Calculated properties

[r2SCAN] LaFeRu intermetallic [Imma]: formation energy relative to the convex hull = 108 meV atom⁻¹, cohesive energy = 5.02 eV atom⁻¹, electronic DOS g(E_F) = 0.64 per eV per atom, band value of the electronic specific heat coefficient = 4.56 mJ/(mol K²), density = 8.86 g/cm^3
[r2SCAN] FeSi-type RuGe: V(300 K) = 14.40 Å³/atom, mass density at 300 K = 10.02 g/cm^3, bulk modulus without zero-point or thermal effects = 185 GPa, modulus of hydrostatic compression at a temperature of 0 K = 183 GPa, modulus of hydrostatic compression at a temperature of 300 K = 179 GPa, C_p(300 K) = 47.2 J/(mol K)
[r2SCAN] titanium manganese aluminum boride (Ti2Mn5AlB2) [P4/mbm]: formation energy relative to the convex hull = 74 meV atom⁻¹, cohesive energy = 4.53 eV atom⁻¹, electronic DOS g(E_F) = 0.52 per eV per atom, band value of the electronic specific heat coefficient = 12.3 mJ/(mol K²), density = 5.99 g/cm^3
[r2SCAN] LiCa2Rh3 intermetallic [R-3m]: formation energy relative to the convex hull = 0.0 meV atom⁻¹, cohesive energy = 4.05 eV atom⁻¹, electronic DOS g(E_F) = 0.61 per eV per atom, band value of the electronic specific heat coefficient = 8.58 mJ/(mol K²), density = 6.13 g/cm^3
[PBEsol] B2 iron monosilicide (FeSi), P = 3 GPa: mean linear expansion coefficient α at 300 K = 8.466 ppm/°C, overall Grueneisen parameter (T = 300 K) = 2.024, C_p at 300 K = 42.48 J/(mol K), S(298.15 K) = 37.86 J/(mol K) [expt.: FeSi (P213) at ambient pressure: linear thermal expansion coefficient = 12.7 10⁻⁶/K (293 to 1343 K), heat capacity = 11.4 cal/(mol K) (298 K), standard entropy = 46.02 J/(mol K)]
[PET-MAD, harmonic, at constant volume, on a structure that the potential relaxed and DFT didn't] molybdenum silicide (MoSi3) [Pmma]: harmonic vibrational heat capacity at T = 298 K using a machine-learning force field (MLFF) = 83.6 J/(mol K)
[r2SCAN] magnesium mercury sulfide (MgHgS2) [I-42d]: molar heat capacity at constant volume at 50 K = 30.4 J/(mol K), molar heat capacity at constant volume at 100 K = 54.8 J/(mol K), molar heat capacity at constant volume at 200 K = 81.6 J/(mol K), molar heat capacity at constant volume at 298 K = 90.8 J/(mol K), molar heat capacity at constant volume at 600 K = 97.2 J/(mol K), molar heat capacity at constant volume at 1000 K = 98.8 J/(mol K)
[r2SCAN, harmonic] NaHgAsO4 [Cmcm]: ratio of upper to lower edge energy of the lowest-energy phonon gap with the r2SCAN meta-GGA (taken as 1 if gapless) = 1.04, r2SCAN ZPE = 61.7 meV atom⁻¹, r²SCAN-calculated S_vib at 298 K = 179.2 J/(mol K)
[r2SCAN] molybdenum platinum silicide (MoPtSi) [Pnma]: formation energy relative to the convex hull = 71 meV atom⁻¹, cohesive energy = 5.83 eV atom⁻¹, electronic DOS g(E_F) = 0.41 per eV per atom, band value of the electronic specific heat coefficient = 2.91 mJ/(mol K²), density = 12.24 g/cm^3, heat of formation with spin-orbit effects included = -0.490 eV atom⁻¹
[PBEsol+DMFT] scandium iron carbide (Sc3FeC4) [Immm], (010) surface, film 4.3 angstroms in thickness: γ_el = 11.784 mJ/(mol K²)
[r2SCAN] scandium manganese antimonide (ScMnSb2) [P4/nmm]: formation energy relative to the convex hull = 119 meV atom⁻¹, cohesive energy = 3.65 eV atom⁻¹, electronic DOS g(E_F) = 0.24 per eV per atom, band value of the electronic specific heat coefficient = 2.28 mJ/(mol K²), density = 6.37 g/cm^3, heat of formation with spin-orbit effects included = -0.558 eV atom⁻¹
[r2SCAN+rVV10] Eu2AsI [R-3m]: formation energy relative to the convex hull = 0.0 meV atom⁻¹, cohesive energy = 4.00 eV atom⁻¹, electronic DOS g(E_F) = 0.33 per eV per atom, band value of the electronic specific heat coefficient = 3.12 mJ/(mol K²), density = 6.49 g/cm^3, heat of formation with spin-orbit effects included = -1.671 eV atom⁻¹
[PBEsol+DMFT at 600 K with a fixed double counting] LiY12Co6 intermetallic [Im-3]: share of the density of states projected onto magnetic ions at the poorer gap edge in dynamical mean-field theory (0 if there is no gap or a wide band sets it) = 0.00 %, electronic heat capacity coefficient by DMFT = 61.0 mJ/(mol K²)
[PBEsol+DMFT] CoPtCu intermetallic [Imm2]: γ_el = 79.50 mJ/(mol K²)
[r2SCAN] Ba3Al2Sn2 intermetallic [Immm]: formation energy relative to the convex hull = 0.0 meV atom⁻¹, cohesive energy = 3.47 eV atom⁻¹, electronic DOS g(E_F) = 0.35 per eV per atom, band value of the electronic specific heat coefficient = 5.74 mJ/(mol K²), density = 4.62 g/cm^3, heat of formation with spin-orbit effects included = -0.642 eV atom⁻¹
[r2SCAN] rubidium ozonide (RbO3) [P21/c]: lattice vibrational entropy at 50 K = 22.0 J/(mol K), lattice vibrational entropy at 100 K = 56.8 J/(mol K), lattice vibrational entropy at 200 K = 103.2 J/(mol K), lattice vibrational entropy at 298 K = 134.0 J/(mol K), lattice vibrational entropy at 600 K = 194.4 J/(mol K), lattice vibrational entropy at 1000 K = 242.8 J/(mol K)